DFT results

compound, space group, case, method, result
B1 Cu2 Ga1 S4, "I4̄, tetragonal", +1.5% axial strain in the [100] direction, LC-ωPBE, lowest ω_opt(Γ) (< 0 if imaginary) 90.47 cm-1
alpha-MgCl2, R-3m, +3.6% shear strain between [1-100] and [11-20], PBEsol+D3, lowest ω_opt(Γ) (< 0 if imaginary) 160.2 cm-1
RbTlCuAuI4, C2, -1% uniaxial strain along [100], PET-OMat-S (machine-learned potential), lowest ω_opt(Γ) (< 0 if imaginary) 16.92 cm-1
O4 Sn1 Zr1, "Cmmm, orthorhombic", pressure: 8 GPa, DFT-PBEsol, lowest ω_opt(Γ) (< 0 if imaginary) 72.91 cm-1
Ge2 N2 O1, "I4/mmm, tetragonal", -, SevenNet-l3i5 (machine-learned potential), lowest ω_opt(Γ) (< 0 if imaginary) 87.89 cm-1
Al4 Ca1 Mg1, "F4̄3m, cubic", -, DFT-PBEsol, lowest ω_opt(Γ) (< 0 if imaginary) 154.7 cm-1; electron-phonon coupling constant λ 0.518; average distance an electron travels between collisions at 300 K 8.415 nm
ZnIn2Te4, R3m, -, SevenNet-l3i5+D3(BJ) (machine-learned potential), lowest ω_opt(Γ) (< 0 if imaginary) 13.05 cm-1
Ni3C, R-3c, +2.4% biaxial strain in the (0001) plane, DFT-r2SCAN, lowest ω_opt(Γ) (< 0 if imaginary) 122.5 cm-1